First-principles data

r2SCAN run on HfPt7 (I4/mmm) finished: wavelength of the dip in reflectivity = 660 nm, R at the reflectance dip = 65 %
r2SCAN run on Y5Pt2 (C2/c) finished: elastic constant C46 = -0.9 GPa
r²SCAN+rVV10 with HSE06 band edges run on ordered Mg0.75Zn0.25Se (P-43m), Er replacing Zn, at the allowed chemical potentials that minimize its formation energy finished: formation energy in the +1 charge state with the Fermi level at the valence band maximum = -1.01 eV, formation energy in the 0 charge state with the Fermi level at the valence band maximum = 2.19 eV, formation energy in the -1 charge state with the Fermi level at the valence band maximum = 6.01 eV
r2SCAN run on beta-Ag2Te finished: Fermi-level density of states = 0.013 per eV per atom
r2SCAN run on LaRu4P12 (Im-3) finished: vib. free energy (50 K) = 53 meV per atom, vib. free energy (100 K) = 52 meV per atom, vib. free energy (200 K) = 43 meV per atom, vib. free energy (298 K) = 25 meV per atom, vib. free energy (600 K) = -68 meV per atom, vib. free energy (1000 K) = -249 meV per atom
r2SCAN run on Mn5Co6Ga (Cmmm) finished: unscreened plasma frequency = 2.84 eV, rms electron group velocity at EF = 2.47 ×10⁵ m/s, resistivity–mean free path product (ρλ) = 17.0 ×10⁻¹⁶ Ω m², minimum plasma energy ħω_p = 2.70 eV, max. plasma freq. = 3.07 eV, figure of merit ρλ along the optimal transport axis = 14.7 ×10⁻¹⁶ Ω m²
r2SCAN run on MnRhCuZn (I-4m2) finished: width of the hyperbolic region = 0.00 eV, average interband ε₂ between 800 and 2500 nm = 41
r2SCAN run on Cu3NbO4 (Pnma) finished: calculated density = 5.45 g/cm^3, energy above the convex hull of competing phases = 114 meV per atom, cohesive energy of the solid = 5.12 eV/atom
PBEsol run on KTlO2 (P63/mmc), on the lattice of KInO2 finished: lowest zone-centre optic mode frequency (negative when imaginary) = 45.76 1/cm
r²SCAN+rVV10 run on calcite-type MnCO3 finished: heat of formation = -1.78 eV/atom; vs measured: formation enthalpy = -895.4 kJ/mol (single crystal, 298 K)
r2SCAN run on CoPd2O2 (P-3m1) finished: mean atomic volume = 11.4 Å³ per atom
HSE06 run on Mg0.75Zn0.25Al2O4 (Fd-3m), random solid solution finished: calculated band-gap energy = 6.76 eV